First-principles data

Ti2Pd3Au (space group P4mm) by r²SCAN -> E_hull 0.0 meV per atom, cohesive energy 4.83 eV atom⁻¹, density of states at the Fermi level 0.35 per eV per atom, band value of the electronic specific heat coefficient 4.98 mJ/(mol K²), mass per unit volume 10.86 g cm⁻³, ΔHf (incl. SOC) -0.653 eV atom⁻¹
Mg2Rh4In2B (space group I4/mmm) by r²SCAN -> E_hull 44 meV per atom, cohesive energy 4.55 eV atom⁻¹, density of states at the Fermi level 0.26 per eV per atom, band value of the electronic specific heat coefficient 5.40 mJ/(mol K²), mass per unit volume 8.56 g cm⁻³